DFT results

Task: estimate the r2SCAN+U result for CsNa2NpI8 (cesium sodium neptunium iodide) (space group P2/m).
Answer: net magnetization 0.00 μB per atom

Q: What does HSE06+SOC give for hole-type charge carriers in AgPtF5 (silver platinum fluoride) (space group C2/c) (remark: The holes are so heavy that they may hop rather than move in bands, which the calculation assumes)?
A: The peak relaxation-time-normalized power factor at room temperature is 6.4 ×10¹⁰ W/(m K² s), the peak relaxation-time-normalized power factor at 600 K is 5.6 ×10¹⁰ W/(m K² s) and the peak relaxation-time-normalized power factor at 900 K is 4.9 ×10¹⁰ W/(m K² s).

Task: estimate the r2SCAN+rVV10 result for C10H8HgI2N2S2 (space group C2/c).
Answer: computed lowest direct bandgap including spin-orbit interaction 3.11 eV

Q: What does r2SCAN with HSE06 band edges give for K on Ba's site in BaMoO3(SeO3) (space group P21/c)?
A: The number of singly occupied orbitals in the +1 charge state is 0.00, the number of singly occupied orbitals in the 0 charge state is 1 and the number of singly occupied orbitals in the -1 charge state is 0.00.

Q: What does r2SCAN+rVV10 and HSE06 give for VC10N2H8F3 (space group I222)?
A: The frequency of the most intense IR-active phonon is 544 cm-1, the highest infrared intensity among the vibrational modes is 561 km/mol, the ΣI_IR is 2898 km/mol and the largest ω_LO among the polar modes is 3179 cm-1.

Task: estimate the DFT-r2SCAN result for Zn2Sn (space group Imm2).
Answer: shear modulus G 28.3 GPa, Young's modulus E 74.3 GPa, lateral contraction ratio ν 0.31, density 7.09 g/cm3, modulus of hydrostatic compression 64.7 GPa and elastic anisotropy (universal index) 0.13

Task: estimate the HSE03 result for VRu2Zn intermetallic (space group P4/mmm) (-1.5% uniaxial strain along [110]).
Answer: electronic DOS in a window of about ±0.2 eV centered on the Fermi energy 0.516 states/eV per atom, avg. Fermi velocity v_F 4.395 10⁵ m/s, total energy per atom referenced to zero strain 2.943 meV/atom and uniaxial stress (tension positive) -4.737 GPa

Q: What does DFT-r2SCAN give for YHf2Fe9 intermetallic (space group R-3m)?
A: The bulk modulus B is 147 GPa.